r2SCAN run on Ta₂BC [No. 63] finished: real part ε_1 of the complex permittivity for 633 nm light = 7.3, ε″(633 nm) = 15
r2SCAN run on RhTe [P63/mmc] finished: real part ε_1 of the complex permittivity for 633 nm light = -6.8, ε″(633 nm) = 14
r2SCAN run on CuIr₂B [No. 63] finished: real part ε_1 of the complex permittivity for 633 nm light = 3.0, ε″(633 nm) = 19
r2SCAN run on Rh₉Zr₂Sc [No. 123] finished: real part ε_1 of the complex permittivity for 633 nm light = -15, ε″(633 nm) = 23
r2SCAN run on ZnAg₅Ba₆ [No. 65] finished: real part ε_1 of the complex permittivity for 633 nm light = 2.1, ε″(633 nm) = 4.9
r2SCAN run on GaPd₂Sc₃ [No. 123] finished: real part ε_1 of the complex permittivity for 633 nm light = -3.2, ε″(633 nm) = 12
r2SCAN run on SnZrSc₂N [No. 123] finished: real part ε_1 of the complex permittivity for 633 nm light = -3.1, ε″(633 nm) = 13
r2SCAN run on Y2NiPt4Al3 [P-4m2] finished: real part ε_1 of the complex permittivity for 633 nm light = -7.3, ε″(633 nm) = 17
r2SCAN run on SnRh₅Sc₆ [No. 71] finished: real part ε_1 of the complex permittivity for 633 nm light = -3.2, ε″(633 nm) = 7.4
r2SCAN run on ErPdGa2 [Cmcm] finished: real part ε_1 of the complex permittivity for 633 nm light = -2.2, ε″(633 nm) = 18
r2SCAN run on Mo₄P₃ [No. 62] finished: real part ε_1 of the complex permittivity for 633 nm light = 4.6, ε″(633 nm) = 24
r2SCAN+rVV10 run on SnLaTe [No. 139] finished: real part ε_1 of the complex permittivity for 633 nm light = 3.2, ε″(633 nm) = 5.6
r2SCAN run on AuAgHf₄ [No. 123] finished: real part ε_1 of the complex permittivity for 633 nm light = 2.0, ε″(633 nm) = 19
r2SCAN+rVV10 run on Sn₄SbTe₇ [No. 164] finished: real part ε_1 of the complex permittivity for 633 nm light = 9.8, ε″(633 nm) = 31
r2SCAN run on InNi₂As [No. 57] finished: real part ε_1 of the complex permittivity for 633 nm light = -4.8, ε″(633 nm) = 15
r2SCAN run on GaZnHfMg [No. 47] finished: real part ε_1 of the complex permittivity for 633 nm light = 5.0, ε″(633 nm) = 17
r2SCAN run on ZnRh₂Sc₂ [No. 71] finished: real part ε_1 of the complex permittivity for 633 nm light = 4.8, ε″(633 nm) = 16
r2SCAN run on thulium monosulfide (TmS) [No. 225] finished: real part ε_1 of the complex permittivity for 633 nm light = -9.3, ε″(633 nm) = 2.0
r2SCAN run on Zn₁₀AgZr [No. 47] finished: real part ε_1 of the complex permittivity for 633 nm light = 8.6, ε″(633 nm) = 24
r2SCAN run on Bi₄Pd₅Mg₄ [No. 160] finished: real part ε_1 of the complex permittivity for 633 nm light = 3.2, ε″(633 nm) = 8.4
r2SCAN run on V2MoPt [P4/mmm] finished: real part ε_1 of the complex permittivity for 633 nm light = -7.5, ε″(633 nm) = 35
r2SCAN run on In₁₂MgLa₄ [No. 229] finished: real part ε_1 of the complex permittivity for 633 nm light = -14, ε″(633 nm) = 19
r2SCAN run on WNb₂Ta₃ [No. 11] finished: real part ε_1 of the complex permittivity for 633 nm light = -0.85, ε″(633 nm) = 16
r2SCAN run on Mg2Zr3TaN6 [C2/m] finished: real part ε_1 of the complex permittivity for 633 nm light = -5.1, ε″(633 nm) = 5.1